{"formula": "Li2RhCdIn", "sg": "R3m", "xc": "r²SCAN+rVV10", "magnetic moment [μB per formula unit]": 0.00}